skippenite (Bi2Se2Te) (space group R-3m); DFT-LDA; volume of the unit cell (hexagonal axes, 15 atoms) 435.4 Å³
ordered In0.25Al0.75S (space group P6_3mc); rev-vdW-DF2; cell volume (16 atoms) 365.5 Å³